fluorite-type silicon(IV) oxide was studied in PET-MAD-S 1.6+D3(BJ) (machine-learned potential), where its unit cell volume equals 92.35 Å³ and its number of atoms in the cell equals 12.